Calculated properties

r2SCAN run on Sc4AsP3 (space group Cmmm) finished: electrons per atom (filled shells, Sc 3d) = 1.8, electrons per atom (filled shells, As 4s) = 1.6, band centre from the Fermi level (filled shells, As 4s) = -10.64 eV, electrons per atom (filled shells, As 4p) = 4.0, band centre from the Fermi level (filled shells, As 4p) = -2.50 eV, electrons per atom (filled shells, P 3p) = 4.1
r2SCAN run on RbIO2F2 (space group Pca2_1) finished: electrons per atom (filled shells, F 2p) = 5.6, band centre from the valence band top (filled shells, F 2p) = -3.07 eV